[r2SCAN+U] Na3Fe(PO4)2 [C2/c]: elastic constant (C11) = 175 GPa, elastic constant (C12) = 68.2 GPa, elastic constant (C13) = 39.8 GPa, elastic constant (C22) = 175 GPa, elastic constant (C23) = 50.2 GPa, elastic constant (C33) = 124 GPa
[r2SCAN+rVV10] monoclinic SnAc₂Br₈ [C2/m, No. 12]: hole mass (along b) = 3.5 m_e, hole mass (at 20° from [101]) = 9.7 m_e
[DFT-r2SCAN] hexagonal Hf₆SeS₅ [P-62m, No. 189]: volume = 17 Å³/atom
[r2SCAN with HSE06 band edges] CoPSe [Pbca], As on Se's site, in the growth that favours it most: formation energy with Fermi level in mid gap = 0.32 eV
[DFT-r2SCAN] orthorhombic Al₃Ru₄Hf [Pmmm, No. 47]: plasma frequency = 5.15 eV, rms Fermi velocity = 4.40 ×10⁵ m/s, resistivity times mean free path = 9.66 ×10⁻¹⁶ Ω m², lowest plasma frequency = 4.12 eV, highest plasma frequency = 6.42 eV, resistivity times mean free path along best axis = 6.50 ×10⁻¹⁶ Ω m²
[r2SCAN+rVV10] triclinic AlGaMgTe₂Se₂ [P1, No. 1], at 600 kelvin: cubic forces at classical thermal displacements percent of harmonic = 26, four phonon percent of heat carrying phonons scattering = 15, tunnelling percent of conductivity = 3
[DFT-HSE06] rhombohedral RhYCa₃O₆ [R-3c, No. 167]: calculated least direct gap = 4.19 eV, calculated band gap with spin-orbit coupling = 4.13 eV
[r2SCAN+rVV10 on a learned potential's paths] rhombohedral Bi₂Sn₃Sb₆ [R-3m, No. 166], Sb vacancy migration, path: the easiest: migration barrier = 0.68 eV
[DFT-r2SCAN] tetragonal Na₂BO₄H₄Cl [P4/nmm, No. 129]: field gradient Vzz (Na) = 1.01 ×10²¹ V/m², field gradient's asymmetry (Na) = 0.40, quadrupole coupling size (Na) = 2.53 MHz, highest NQR line (Na) = 1.30 MHz, field gradient Vzz (H) = 4.09 ×10²¹ V/m², field gradient's asymmetry (H) = 0.08
[r2SCAN with HSE06 band edges] La3YO6 [Ia-3], O vacancy (remark: further charges may be stable): transition level above valence band (+2/+1) = 2.84 eV, transition level below conduction band (+2/+1) = 1.69 eV, transition level above valence band (+1/0) = 3.94 eV, transition level below conduction band (+1/0) = 0.58 eV
[r2SCAN+rVV10] triclinic C₁₆H₂₆Cl₄N₂O₈Pt [P-1, No. 2]: elastic constant (C44) = 6.5 GPa, elastic constant (C55) = 8.5 GPa, elastic constant (C66) = 9.7 GPa, elastic constant (C14) = 2.4 GPa, elastic constant (C15) = -2.0 GPa, elastic constant (C16) = 5.1 GPa
[DFT-r2SCAN] monoclinic Y₂PbF₈ [C2/m, No. 12]: shear modulus = 25 GPa, Young's modulus = 69 GPa
[DFT-r2SCAN] hexagonal Ga₆Pt₉Ca₂ [P6/mmm, No. 191]: states at Fermi level with spin-orbit coupling = 0.35 per eV per atom
[DFT-r2SCAN] tetragonal AuRh₂Si [P4/mmm, No. 123]: permittivity at 633 nm (ε1) = -0.45, permittivity at 633 nm (ε2) = 22
[r2SCAN with HSE06 band edges] cubic Ag2O [Pn-3m], Li on Ag's site, in equilibrium with the phases into which the crystal would decompose: formation energy with Fermi level in mid gap = 0.47 eV
[DFT-r2SCAN] Lu₀.₉Hf₀.₁O₁.₅₅ on top of GaN (remark: a learned potential made the glass): insulator density = 9.346 g/cm³, insulator's optical permittivity = 3.717
[DFT-r2SCAN] tetragonal IrNi₂Cr [I-4m2, No. 119]: net moment = 0.0 μB/atom
[DFT-r2SCAN] tetragonal Rh₅FeTi₂B₂ [P4/mbm, No. 127]: volume = 13 Å³/atom
[r2SCAN+rVV10] hexagonal SrPd₅(10-10) on a cubic RbBr(100) substrate (remark: this method failed a lab check: work of separation): work of separation = 0.58 J/m²
[r2SCAN+D3(BJ)] triclinic AsSe₄SF [P1, No. 1] (remark: doubtful): mean electronic relative permittivity = 6.666, long-wavelength refractive index (mean over directions) = 2.582
[DFT-PBEsol] rhombohedral Hg₃MgSe₄ [R3m, No. 160]: energy of formation = -0.4 eV/atom
[DFT-r2SCAN] monoclinic Al₉Mn₃Ca [C2/m, No. 12]: mean Bader basin volume (Ca) = 13.3 Å³, mean Bader basin volume (Mn) = 18.8 Å³, mean Bader basin volume (Al) = 15.4 Å³
[DFT-r2SCAN] orthorhombic Zn₂Ir₂Ti₃ [Cmmm, No. 65], Mössbauer hyperfine parameters of 193Ir: isomer shift against Ir metal (Ir) = 1.13 mm/s
[r2SCAN+rVV10] NbSiTe [P4/nmm]: states at Fermi level with spin-orbit coupling = 0.43 per eV per atom
[r2SCAN + SOC] monoclinic CrY₂N₄ [P2₁/m, No. 11]: undoped conductivity over relaxation time (900 K) = 0.0013 ×10¹⁸ per Ω m s
[r2SCAN+rVV10] cubic SnIn₄S₄ [Pa-3, No. 205]: band centre from the valence band top (filled shells, Sn 5p) = -1.42 eV, electrons per atom (filled shells, S 3p) = 4.6, band centre from the valence band top (filled shells, S 3p) = -2.34 eV
[r2SCAN+rVV10] trigonal Bi₂Ag₂SrBa [P-3m1, No. 164] (remark: metallic, and in good metals electrons carry most of the heat): bulk over shear modulus = 1.56, longitudinal sound speed = 3.19 km/s, transverse sound speed = 1.87 km/s, mean sound speed = 2.08 km/s, Debye temperature = 197 K, minimum lattice thermal conductivity = 0.39 W/(m K)
[r2SCAN with HSE06 band edges] KY3F10 [Fm-3m], interstitial Y: transition level above valence band (+3/+2) = 6.47 eV, transition level below conduction band (+3/+2) = 2.69 eV, transition level above valence band (+2/+1) = 6.95 eV, transition level below conduction band (+2/+1) = 2.21 eV, transition level above valence band (+1/0) = 8.21 eV, transition level below conduction band (+1/0) = 0.96 eV
[DFT-HSE06] K2H7P3O9 [P-1], (101) surface, ending in HO (out of HO3) over half a plane of H, PO, H, 2 O, half a plane of H, 2 O (out of HO3) and K, from the bulk band edges: surface electron affinity = 0.1 eV
[DFT-r2SCAN] AgBiF4 [I41/amd], (101) surface, ending in half a plane of F over Ag, from the bulk band edges: surface ionization energy = 6.4 eV
[DFT-HSE06] orthorhombic VBa₂S₃F₂ [Pnma, No. 62]: calculated band gap = 2.3 eV
[DFT-r2SCAN] trigonal In₂TaTi₃ [P-3m1, No. 164]: states at Fermi level with spin-orbit coupling = 0.72 per eV per atom